| Crystal | Symmetry | Case | Functional | Result |
|---|---|---|---|---|
| PbGe₃SSe₃ | Cm | -0.75% uniaxial deformation along [010] | HISS | theoretical minimum vertical band gap 1.111 eV; ΔE vs. the undeformed cell 0.222 meV per atom; longitudinal stress in uniaxial tension (+) or compression (−) -0.374 GPa |
| CuScOTe | P4/nmm | - | DFT-r2SCAN | theoretical minimum vertical band gap 1.194 eV |